Computed values

When a tetragonal MnPd(110)/tetragonal TaRu(110) junction is calculated with r²SCAN+rVV10, the ideal work of separation is 3.88 J/m^2, the shortest distance across the interface is 2.57 angstrom and the junction contact potential is -0.50 eV.
We ran r²SCAN+rVV10 on a SiC(110) (F-43m)/tetragonal CuGaSe2(110) junction and found that its ideal work of separation is 1.44 J/m^2, its shortest distance across the interface is 1.95 angstrom and its potential step due to the interface dipole is 0.301 eV.
When Fm-3m ScN(100) on Pmc21 AlGaN2(010) [wurtzite (10-10)] is calculated with r²SCAN+rVV10, the ideal work of separation is 1.22 J/m^2, the shortest distance across the interface is 2.13 angstrom and the potential step due to the interface dipole is -1.16 eV.
We ran r²SCAN+rVV10 on a tetragonal Ba4Sb2O(101)/monoclinic Al2Ge2O7(11-1) junction and found that its ideal work of separation is 1.13 J/m^2, its shortest distance across the interface is 1.76 angstrom and its potential step due to the interface dipole is -2.63 eV.
We ran r²SCAN+rVV10 on a cubic LaRh2(111)/hexagonal Ru(0001) junction and found that its ideal work of separation is 3.31 J/m^2, its shortest distance across the interface is 2.63 angstrom and its junction contact potential is -2.08 eV.
When a cubic Co2MnSi(110)/hexagonal PtSn(10-10) junction is calculated with r²SCAN+rVV10, the ideal work of separation is 2.58 J/m^2, the shortest distance across the interface is 2.38 angstrom and the junction contact potential is 0.202 eV.
We ran r²SCAN+rVV10 on a cubic CaSe(100)/tetragonal AlInP2(100) [zincblende (110)] junction and found that its ideal work of separation is 0.366 J/m^2, its shortest distance across the interface is 2.54 angstrom and its potential step due to the interface dipole is -1.17 eV.
When a tetragonal Ag2BaGeS4(001)/cubic BaTe(100) junction is calculated with r²SCAN+rVV10, the ideal work of separation is 0.57 J/m^2, the shortest distance across the interface is 3.07 angstrom and the potential step due to the interface dipole is 1.05 eV.
We ran r²SCAN+rVV10 on P4/mmm TiAl(110) on P-3m1 SrMg2Sb2(0001) (remark: this method failed a lab check: work of separation) and found that its ideal work of separation is 1.36 J/m^2.
We ran r²SCAN+rVV10 on a rhombohedral CuGaO2(01-12)/cubic ScNiSb(100) junction and found that its ideal work of separation is 1.33 J/m^2, its shortest distance across the interface is 2.25 angstrom and its potential step due to the interface dipole is 0.05 eV.
We ran r²SCAN+rVV10 on Zr(0001) on a CaWO4(001) substrate (remark: this method failed its lab check) and found that its ideal work of separation is 1.74 J/m^2, its work of adhesion (capped at twice the metal surface energy) is 1.74 J/m^2 and its wetting angle θ is 96 degrees.
We ran r²SCAN+rVV10 on a cubic Ba2MgWO6(110)/cubic HgF2(110) junction and found that its ideal work of separation is 1.57 J/m^2 and its shortest distance across the interface is 1.98 angstrom.
When a hexagonal Zn(0001)/tetragonal Ta5Ge3(110) junction is calculated with r²SCAN+rVV10, the ideal work of separation is 3.10 J/m^2, the shortest distance across the interface is 2.54 angstrom and the junction contact potential is 0.0946 eV.
When Al3Sc(111) on a ZrSi2(111) substrate is calculated with r²SCAN+rVV10, the ideal work of separation is 2.06 J/m^2, the work of adhesion (capped at twice the metal surface energy) is 2.06 J/m^2, the wetting angle θ is 68 degrees and the equilibrium interfacial distance d0 is 1.89 angstrom.
When Sc(0001) on a TaN-terminated ε-TaN-structured TaN(0001) substrate is calculated with r²SCAN+rVV10 (remark: this method failed its lab check), the ideal work of separation is 5.04 J/m^2, the work of adhesion (capped at twice the metal surface energy) is 3.00 J/m^2 and the wetting angle θ is 0 degrees.
We ran r²SCAN+rVV10 on an orthorhombic NiSi(111)/orthorhombic PtSi(100) junction, coincidence cell 2 and found that its ideal work of separation is 3.05 J/m^2, its shortest distance across the interface is 2.21 angstrom and its junction contact potential is -0.708 eV.
We ran r²SCAN+rVV10 on Bi(0001) on a Li3PO4(010) substrate (remark: this method failed a lab check: a work of adhesion's change between two substrates) and found that its ideal work of separation is 0.25 J/m^2, its work of adhesion (capped at twice the metal surface energy) is 0.25 J/m^2 and its wetting angle θ is 100 degrees.
We ran r²SCAN+rVV10 on a cubic ZnS(110)/monoclinic InTaO4(110) junction and found that its ideal work of separation is 1.25 J/m^2, its shortest distance across the interface is 2.01 angstrom and its potential step due to the interface dipole is 0.55 eV.
We ran r²SCAN+rVV10 on an orthorhombic Mg2PN3(100)/cubic GeTe(110) junction and found that its ideal work of separation is 0.63 J/m^2, its shortest distance across the interface is 1.88 angstrom and its potential step due to the interface dipole is -1.52 eV.
When a rhombohedral Sb(0001)/orthorhombic Nb2B3(010) junction is calculated with r²SCAN+rVV10, the ideal work of separation is 2.37 J/m^2, the shortest distance across the interface is 2.69 angstrom and the junction contact potential is 0.12 eV.
When an orthorhombic PbO(100)/rhombohedral KLaTe2(0001) junction is calculated with r²SCAN+rVV10, the ideal work of separation is 0.19 J/m^2, the shortest distance across the interface is 3.47 angstrom and the potential step due to the interface dipole is 0.55 eV.
We ran r²SCAN+rVV10 on P21/m MoTe2(001) on I4/mcm Hf2Si(211) and found that its ideal work of separation is 1.25 J/m^2, its shortest distance across the interface is 2.70 angstrom and its junction contact potential is 0.58 eV.
When P3121 GeO2(10-10) on Cmc21 Mg2PN3(100) is calculated with r²SCAN+rVV10, the ideal work of separation is 2.61 J/m^2, the shortest distance across the interface is 1.88 angstrom and the potential step due to the interface dipole is 4.19 eV.
When a cubic Pt(100)/orthorhombic MgTe2O5(110) junction is calculated with r²SCAN+rVV10 (remark: this method failed a lab check: work of separation), the ideal work of separation is 0.99 J/m^2.
When a trigonal Co2AlSi2(0001)/rhombohedral KBiS2(11-20) junction is calculated with r²SCAN+rVV10 (remark: this method failed a lab check: work of separation), the ideal work of separation is 0.95 J/m^2.
We ran r²SCAN+rVV10 on P-4m2 Si3Ge(110) [diamond structure (100)] on Fd-3m Ge(110), fit 3 and found that its ideal work of separation is 1.92 J/m^2, its shortest distance across the interface is 2.34 angstrom and its potential step due to the interface dipole is -0.0734 eV.
When a hexagonal SrAg5(0001)/hexagonal WS2(0001) junction is calculated with r²SCAN+rVV10 (remark: this method failed a lab check: work of separation), the ideal work of separation is 0.744 J/m^2.
We ran r²SCAN+rVV10 on a tetragonal AgIn5Se8(001)/tetragonal Pb2ZrTiO6(110) [perovskite (100)] junction and found that its ideal work of separation is 0.59 J/m^2 and its shortest distance across the interface is 2.25 angstrom.
We ran r²SCAN+rVV10 on a trigonal Ta2N(10-10)/rhombohedral Ga2O3(01-12) junction (remark: this method failed a lab check: work of separation) and found that its ideal work of separation is 3.06 J/m^2.
When R-3m CdCN2(11-20) on P-3m1 MgCl2(0001) is calculated with r²SCAN+rVV10, the ideal work of separation is 0.24 J/m^2, the shortest distance across the interface is 3.02 angstrom and the potential step due to the interface dipole is 0.47 eV.
We ran r²SCAN+rVV10 on a cubic PbS(110)/tetragonal BaTe2(101) junction and found that its ideal work of separation is 0.73 J/m^2, its shortest distance across the interface is 2.48 angstrom and its potential step due to the interface dipole is 0.20 eV.
When P-3m1 Co2AlSi2(01-11) on Fm-3m Au(100), fit 3 is calculated with r²SCAN+rVV10, the ideal work of separation is 2.60 J/m^2, the shortest distance across the interface is 2.36 angstrom and the junction contact potential is -0.446 eV.